AM05 run on AlTe [Fm-3m] (remark: without LO-TO splitting) finished: highest-frequency Γ mode without LO–TO splitting = 150 cm-1
r²SCAN run on PdAuIn2 [P4/mmm], at 15 GPa (remark: without LO-TO splitting) finished: highest-frequency Γ mode without LO–TO splitting = 184 cm-1
r²SCAN run on CuAlGeSe4 [I-4] (remark: without LO-TO splitting) finished: highest-frequency Γ mode without LO–TO splitting = 360 cm-1
PBEsol+U run on V3OF5 [C2/m] (remark: without LO-TO splitting) finished: highest-frequency Γ mode without LO–TO splitting = 520 cm-1
GGA-PBEsol run on BaZn2Sn3 [P6/mmm] (remark: without LO-TO splitting) finished: highest-frequency Γ mode without LO–TO splitting = 175 cm-1
r²SCAN0 run on Dy3GaO6 [Cmc21] (remark: without LO-TO splitting) finished: highest-frequency Γ mode without LO–TO splitting = 705 cm-1
r²SCAN run on PdPt2Bi2 [R-3m] (remark: without LO-TO splitting) finished: highest-frequency Γ mode without LO–TO splitting = 157 cm-1
GGA-PBEsol run on Cs2H2FCl3 [Fmm2], under uniaxial strain of -1.2% in the [100] direction (remark: without LO-TO splitting) finished: highest-frequency Γ mode without LO–TO splitting = 2602 cm-1
HSE run on TiCoSi [P63mc] (remark: without LO-TO splitting) finished: highest-frequency Γ mode without LO–TO splitting = 397 cm-1
r²SCAN run on InGa2AlAs4 [I-42m] (remark: without LO-TO splitting) finished: highest-frequency Γ mode without LO–TO splitting = 366 cm-1
GGA-PBEsol run on CuInSn [F-43m] (remark: without LO-TO splitting) finished: highest-frequency Γ mode without LO–TO splitting = 148 cm-1
r²SCAN run on BiInMoO6 [P-31c] (remark: has imaginary modes; without LO-TO splitting) finished: highest-frequency Γ mode without LO–TO splitting = 736 cm-1
r²SCAN run on β-PrZnPO [R-3m] (remark: without LO-TO splitting) finished: highest-frequency Γ mode without LO–TO splitting = 430 cm-1
HSE run on YFe2Ga2C [P4/mmm] (remark: without LO-TO splitting) finished: highest-frequency Γ mode without LO–TO splitting = 557 cm-1
SevenNet-0 (machine-learned potential) run on TiAu4Ag [C2/m] (remark: without LO-TO splitting) finished: highest-frequency Γ mode without LO–TO splitting = 149 cm-1
r²SCAN run on ordered Mn2Ga0.5Al0.5 [Cmmm] (remark: without LO-TO splitting) finished: highest-frequency Γ mode without LO–TO splitting = 370 cm-1
PET-OMAD-S (machine-learned potential) run on ordered InP0.4As0.6 [Cm], at a pressure of 1.5 GPa (remark: without LO-TO splitting) finished: highest-frequency Γ mode without LO–TO splitting = 325 cm-1
GGA-PBEsol run on KZn2BO3F2 [R32] (remark: without LO-TO splitting) finished: highest-frequency Γ mode without LO–TO splitting = 1267 cm-1
r²SCAN+D3(BJ) run on Rb3AuI2 [I4/mmm] (remark: without LO-TO splitting) finished: highest-frequency Γ mode without LO–TO splitting = 91 cm-1
PET-MAD-S 1.6 (machine-learned potential) run on Hg2Zn2Se3Te [Cm], -1.2% biaxial strain in the (001) plane (remark: without LO-TO splitting) finished: highest-frequency Γ mode without LO–TO splitting = 215 cm-1
r²SCAN run on In3AsSb2 [P3m1], using the In3PSb2 cell parameters (remark: without LO-TO splitting) finished: highest-frequency Γ mode without LO–TO splitting = 213 cm-1
r²SCAN run on AgPd2(PO4)2 [Fddd] (remark: without LO-TO splitting) finished: highest-frequency Γ mode without LO–TO splitting = 1047 cm-1
r²SCAN run on BaSrCr2O8 [R-3] (remark: without LO-TO splitting) finished: highest-frequency Γ mode without LO–TO splitting = 959 cm-1
r²SCAN+D3(BJ) run on CBiO3 [R-3m] (remark: without LO-TO splitting) finished: highest-frequency Γ mode without LO–TO splitting = 1485 cm-1